crystal  space group  system  functional  remark  result
Cr14MoW  P4/mmm  -  r2SCAN  -  d_NN(Cr–Cr) 2.58 Å; nearest-neighbour bond length d(Mo–Cr) 2.58 Å; nearest-neighbour bond length d(W–Cr) 2.59 Å
In2Ba3O5F2  I4/mmm  (105) surface, top layer a half layer of BaIn2O2, then Ba, from the bulk band edges  HSE06  -  surface IP 3.87 eV
TcCu3Br2F6  C2/m  -  HSE06  -  computed E_g (one spin channel) 1.73 eV
Sc6IrP2  P-62m  -  r2SCAN  -  electronic density of states N(E_F) with SO coupling 0.56 per eV per atom; atomisation energy per atom including spin-orbit effects 5.17 eV per atom
Al2In5N3P4  R3m  -  PET-OMAD-S (machine-learned potential)  -  compression modulus 89 GPa
Tl4O3  P2_1/m  hole transport  HSE06 + SOC  -  Seebeck coefficient at room temperature and a carrier concentration of 1e+18 cm⁻³ 509 μV K⁻¹; Seebeck coefficient at room temperature and a carrier concentration of 1e+19 cm⁻³ 314 μV K⁻¹; Seebeck coefficient at room temperature and a carrier concentration of 1e+20 cm⁻³ 147 μV K⁻¹; Seebeck coefficient at room temperature and a carrier concentration of 1e+21 cm⁻³ 64 μV K⁻¹
Sn4MgTe5  R-3m  -  r2SCAN+rVV10  -  interband threshold energy E_ib 0.44 eV; plasmonic quality factor −ε_1/ε_2 at 633 nm 0.03; absorptance averaged over the solar spectrum in the opaque limit 37 %; T_lum (film thickness 10 nm) 11 %; width of the hyperbolic frequency range 0.00 eV; average interband ε₂ between 800 and 2500 nm 18
ZnPd2MgSr2  Ibam  -  r2SCAN  -  C44 27.1 GPa; C55 21.7 GPa; C66 28.1 GPa
ZrVSe4  C2/m  -  r2SCAN+rVV10  -  compression modulus 35 GPa
Rb2KNaCl4  Imma  -  r2SCAN  -  r²SCAN bandgap excluding SOC 5.60 eV
InLaBa2S5  Cmc2_1  -  r2SCAN+rVV10  -  band center ε_5s − E_VBM of occupied In states -5.86 eV; In 5p orbital occupancy per atom 1.6; S 3p orbital occupancy per atom 5.0; band center ε_3p − E_VBM of occupied S states -1.30 eV
ZnK2GeS4  I-4  -  r2SCAN  -  magnetic moment per atom 0.00 μB/atom
Mg2CaAs2  P-3m1  -  r2SCAN  -  wavenumber of the highest-lying longitudinal polar phonon 313 cm-1
In4Pt2PdBa  R-3m  -  r2SCAN  -  average volume per atom 23.4 Å³ per atom
SrAu2BiSb  P21/m  -  r2SCAN+rVV10  -  electronic density of states N(E_F) with SO coupling 0.24 per eV per atom
Sm(NH2SO3)3·2H2O  P-1  -  r2SCAN+rVV10  4f levels left out  monolayer electron affinity χ 1.11 eV; geometric thickness of one layer (without vdW radii) 7.33 Å; interlayer d-spacing of the bulk 7.86 Å; shortest interlayer contact 1.82 Å